Calculated properties

DFT-PBE run on TaWAl [P-6m2] finished: unit cell volume (Z = 1) = 51.04 Å³
DFT (r2SCAN) run on Ag2Al3 [No. 164] finished: unit cell volume = 88.19 Å³, number of atoms in the cell = 5
SevenNet-l3i5 (machine-learned potential) run on HfNbCN [No. 160] finished: unit cell volume (hexagonal axes) = 140.0 Å³, number of formula units Z = 3
DFT (r2SCAN) run on NbFe4Ru2Al5 [No. 10] finished: unit cell volume = 158.9 Å³, number of formula units Z = 1, volume per atom = 13.24 Å³
DFT (r2SCAN) run on SrCu2In5 [No. 12] finished: unit cell volume (Z = 2) = 367.2 Å³, volume per atom = 22.95 Å³
PET-MAD-S 1.6 (machine-learned potential) run on In4NPBi2 [P3m1] (remark: doubtful: this method may have relaxed the cell to another structure than the given one) finished: unit cell volume = 222.5 Å³, number of atoms in the cell = 8
PET-OMat-S (machine-learned potential) run on HfTiN2 [No. 10] finished: unit cell volume = 129.0 Å³, number of formula units Z = 3
DFT (r2SCAN) run on TaWIr2 [No. 51] finished: unit cell volume = 123.0 Å³, number of formula units Z = 2
BEEF-vdW run on Ta5Ni [No. 12] finished: unit cell volume (12 atoms) = 206.7 Å³
DFT (r2SCAN) run on TmNiBC [No. 129] finished: unit cell volume = 92.64 Å³, number of atoms in the cell = 8, volume per atom = 11.58 Å³
DFT (r2SCAN) run on SiGeO4 [No. 14] finished: unit cell volume = 102.5 Å³, number of formula units Z = 2, volume per atom = 8.545 Å³
r2SCAN+rVV10 run on Ca2ZnRu2 [No. 12] finished: unit cell volume (10 atoms) = 203.5 Å³